r2SCAN gives ReCrO6 (P4/mmm, tetragonal) (remark: doubtful) a cell volume V of 99.21 Å³ and a number of atoms in the cell of 8.
PBEsol predicts that Fr2TlInBr6 (Fm-3m) has a cell volume V (40 atoms) of 1522 Å³.
HSE06 gives Rh2IrCu3 (Amm2) a cell volume V (Z = 2) of 155.8 Å³.
r2SCAN+U gives MgNi7Sn8(BO3)16 (R-3, rhombohedral) a cell volume V (hexagonal axes) of 2275 Å³ and a number of atoms in the cell of 240.
vdW-DF2 gives CaPbSO6 (P312, trigonal) a cell volume V of 120.5 Å³ and a number of atoms in the cell of 9.
r2SCAN+rVV10 predicts that PbTe3 (P4/mmm) has a cell volume V (4 atoms) of 132.4 Å³.
r2SCAN+rVV10 gives TlAuSe3 (C2/c, monoclinic) a cell volume V (Z = 4) of 541.4 Å³.
r2SCAN predicts that In4GaAl3Sb8 (I-4m2, tetragonal) has a cell volume V of 1027 Å³ and a number of atoms in the cell of 32.
PBEsol+D3(BJ) predicts that NaBrF2 (R-3m, rhombohedral) has a cell volume V (hexagonal axes) of 204.5 Å³, a number of atoms in the cell of 12 and a volume per atom of 17.05 Å³.
PBEsol predicts that anti-La2O3-type Mg3N2 has a cell volume V of 57.54 Å³, a number of atoms in the cell of 5 and a volume per atom of 11.51 Å³.
r2SCAN+rVV10 predicts that PtTeSe4 (C2/m, monoclinic) has a cell volume V (Z = 2) of 296.4 Å³ and a volume per atom of 24.70 Å³.
r2SCAN predicts that Sc2SiAs (I41/amd) has a cell volume V (Z = 8) of 622.7 Å³.
vdW-DF3-opt2 predicts that ZrBr (R-3m) has a cell volume V (hexagonal axes) of 296.8 Å³, a number of formula units Z of 6 and a volume per atom of 24.73 Å³.
r2SCAN gives Ga2SiS (I-42d) a cell volume V (16 atoms) of 344.2 Å³.
r2SCAN+rVV10 gives Ti2RuNi2Al5 (P4/mmm, tetragonal) a cell volume V (Z = 1) of 137.8 Å³.
PET-MAD-S 1.6 (machine-learned potential) gives Ag3AuSe2 (R32, rhombohedral) a cell volume V (hexagonal axes, 18 atoms) of 404.1 Å³.
r2SCAN predicts that Y2MoO5 (C2/m, monoclinic) has a cell volume V of 423.4 Å³, a number of formula units Z of 4 and a volume per atom of 13.23 Å³.
r2SCAN gives Si3O5Br2 (I-4, tetragonal) a cell volume V (Z = 4) of 1044 Å³ and a volume per atom of 26.11 Å³.
PET-OMAD-S (machine-learned potential) predicts that WNiSi (Amm2, orthorhombic) has a cell volume V (24 atoms) of 292.2 Å³ and a volume per atom of 12.17 Å³.
LAK predicts that SmO (Fm-3m) has a cell volume V of 134.0 Å³, a number of atoms in the cell of 8 and a volume per atom of 16.75 Å³.
rVV10 predicts that Xe (P63/mmc, hexagonal) has a cell volume V of 108.7 Å³ and a number of atoms in the cell of 2.
PBE predicts that BaAl2HfO6 (Imm2) has a cell volume V (20 atoms) of 225.3 Å³.
r2SCAN+rVV10 predicts that YAlSe3 (Ama2, orthorhombic) has a cell volume V (20 atoms) of 576.8 Å³ and a volume per atom of 28.84 Å³.
r2SCAN gives CaTiPt2Al (I-4m2, tetragonal) a cell volume V of 192.6 Å³, a number of formula units Z of 2 and a volume per atom of 19.26 Å³.
AM05 gives zincblende SiGe a cell volume V of 172.1 Å³ and a number of formula units Z of 4.
HSE06 gives HfCu4ZnAl2 (P4/mmm, tetragonal) a cell volume V (Z = 1) of 114.0 Å³ and a volume per atom of 14.25 Å³.
PBE gives AuZn2Ga2 (Ccc2, orthorhombic) a cell volume V (20 atoms) of 362.8 Å³.
HSE06 gives NaLi2Se9 (Imm2, orthorhombic) a cell volume V (Z = 2) of 585.6 Å³.
r2SCAN gives LaGaOS2 (Pbcm, orthorhombic) a cell volume V (20 atoms) of 371.4 Å³.
r2SCAN gives BaLa2Co (C2/m, monoclinic) a cell volume V of 298.2 Å³ and a number of formula units Z of 2.
LDA gives TaPt27Au17B6 (P3m1, trigonal) a cell volume V of 744.6 Å³ and a number of formula units Z of 1.
r2SCAN gives FePt (Pmma, orthorhombic) a cell volume V of 55.46 Å³ and a number of atoms in the cell of 4.